Computed values

CrB-type MnB by revTPSS -> unit cell volume (8 atoms) 65.20 Å³
Sc2HfTe4 [Cmmm] by HSE12 -> unit cell volume 386.0 Å³, number of formula units Z 2
LiNbO3 [C2/m] by SevenNet-l3i5 (machine-learned potential) -> unit cell volume 259.0 Å³, number of formula units Z 4
WSeTe [P63mc] by LDA -> unit cell volume 130.4 Å³, number of formula units Z 2
GaAl3InBAs6 [Cm] by r2SCAN -> unit cell volume (24 atoms) 530.8 Å³
Ba2BiI [R-3m] by SevenNet-l3i5 (machine-learned potential) (remark: doubtful: it relaxed to a cell whose proportions differ from the given one's by over 8%) -> unit cell volume (hexagonal axes, Z = 3) 563.1 Å³, volume per atom 46.93 Å³
InGaAs2 [P3m1] by BEEF-vdW -> unit cell volume 108.8 Å³, number of formula units Z 1
Sr3MgO [Pm-3m] by r2SCAN+rVV10 -> unit cell volume (5 atoms) 147.3 Å³
GePbCSn [P3m1] by PBEsol -> unit cell volume 173.9 Å³, number of formula units Z 2, volume per atom 21.74 Å³
MgPd2 [Pnma] by r2SCAN -> unit cell volume (Z = 4) 183.5 Å³, volume per atom 15.29 Å³
PbGe3STe3 [Cm] by PET-OMat-S (machine-learned potential) -> unit cell volume 459.2 Å³, number of formula units Z 2
C [R-3m] by r2SCAN+rVV10 -> unit cell volume (hexagonal axes, 12 atoms) 107.9 Å³, volume per atom 8.989 Å³
Ba9Nb2O(CN2)N8 [P-1] by r2SCAN+rVV10 -> unit cell volume 930.1 Å³, number of atoms in the cell 46, volume per atom 20.22 Å³
Ca2VO4 [Fd-3m] by PET-OMat-S (machine-learned potential) -> unit cell volume 769.7 Å³, number of formula units Z 8, volume per atom 13.74 Å³
ZrSiN2O [Cm] by MACE-MPA-0 (machine-learned potential) -> unit cell volume 295.8 Å³, number of formula units Z 4, volume per atom 14.79 Å³
rock-salt KCl by LDA -> unit cell volume (8 atoms) 226.7 Å³
Mn2Co3NiSi2 [P42/mcm] by r2SCAN -> unit cell volume 177.4 Å³, number of atoms in the cell 16
LaZr3 [Cmmm] by MACE-MPA-0 (machine-learned potential) -> unit cell volume 204.3 Å³, number of formula units Z 2
TiTaNbC3 [Imm2] by PBEsol (remark: doubtful: it relaxed to a cell whose proportions differ from the given one's by over 8%) -> unit cell volume (12 atoms) 127.7 Å³
CdSnO3 [R32] by PBEsol -> unit cell volume (hexagonal axes) 388.9 Å³, number of atoms in the cell 30
Mg2HgTe3 [Cc] by r2SCAN -> unit cell volume 823.9 Å³, number of atoms in the cell 24
KLuNiO3 [Cmcm] by r2SCAN+U -> unit cell volume (24 atoms) 377.0 Å³
MgGa2GeO6 [R-3] by LDA -> unit cell volume (hexagonal axes) 308.7 Å³, number of atoms in the cell 30
cementite (Fe3C) [Pnma] by HSE06+D3 -> unit cell volume (16 atoms) 157.1 Å³